## La4Ag2InGa (R-3m)
DFT (r2SCAN) results
total spin moment: 0.6 μB per formula unit

## orthorhombic Gd₂Mg₂O₅ (Pnma)
DFT (r2SCAN) results
net magnetic moment: 0.00 μB/formula unit

## Ba8Ta16O31 (I4/mmm)
DFT (r2SCAN) results
magnetic moment: 0.00 μB/formula unit

## CaCu2SnSe4 (I-4)
DFT (r2SCAN) results
total spin moment: 0.00 μB per formula unit

## orthorhombic BaSi₂ (Pnma)
DFT (r2SCAN) results
magnetic moment: 0.00 μB/formula unit

## monoclinic MgFeF₄ (C2/c)
DFT-PBEsol results
remark: other calculations of this phase find no net moment
total magnetic moment: 4.00 μB per formula unit

## cubic SrPb₇Ti₈O₂₄ (Pm-3m)
hybrid DFT (HSE06) results
total magnetic moment: 0.00 μB per formula unit

## monoclinic CuGa₂(SeO₃)₄ (P2₁/c)
r2SCAN+U+rVV10 results
remark: the magnetic order is undecided
net moment m per formula unit: 0.00 Bohr magnetons

## hexagonal EuRu₂Ge (P6₃/mmc)
PBE+U results
remark: another spin order may be lower
net moment m per formula unit: 5.90 Bohr magnetons

## rhombohedral LaRhCo₂ (R-3m)
DFT-PBEsol results
remark: another spin order may be lower
magnetic moment per formula unit: 1.79 μB

## orthorhombic Co₂IrNi₃GeSi₅ (Pmm2)
revTPSS results
remark: another spin order may be lower
magnetic moment per formula unit: 0.96 μB

## cementite (Fe3C) (Pnma)
r2SCAN+rVV10 results
magnetic moment per formula unit: 6.91 μB

## MnU2O6 (Immm)
r2SCAN+U results
magnetic moment: 0.00 μB/formula unit

## WO2Cl2 (Fmm2)
r2SCAN+D4 results
magnetic moment: 0.00 μB/formula unit

## rhombohedral USn (R-3m)
WC results
remark: another spin order may be lower
net moment per formula unit: 1.97 μB

## HoCoFeCl7 (C2/m)
r2SCAN+U+rVV10 results
remark: 4f moments left out; the magnetic order is undecided
magnetic moment: 0.00 μB per formula unit

## K2MnCl2F4 (I4/mmm)
r2SCAN+U results
remark: the magnetic order is undecided
total magnetic moment: 3.00 μB per formula unit

## Tb5Ni2In (P212121)
DFT (r2SCAN) results
remark: 4f moments left out
total magnetic moment: 0.00 μB per formula unit

## cubic Ba₈Hf₃Sb₄O₂₄ (Pm-3m)
DFT (r2SCAN) results
net magnetic moment: 0.00 μB/formula unit

## rhombohedral LaFeO₃ (R-3c)
WC results
remark: other calculations of this phase find no net moment
net magnetic moment: 3.06 μB/formula unit

## orthorhombic LiPtRhO₄ (Imma)
DFT (r2SCAN) results
magnetic moment: 0.00 μB per formula unit

## orthorhombic HgCrO₄ (Pmn2₁)
r2SCAN+rVV10 results
magnetic moment: 0.00 μB/formula unit

## cubic CrReO₄ (P-43m)
DFT (r2SCAN) results
remark: another spin order may be lower
magnetic moment: 5.00 μB/formula unit

## Mn6RuPdN2 (P4/mmm)
DFT (r2SCAN) results
remark: another spin order may be lower
total magnetic moment per formula unit: 19.84 μB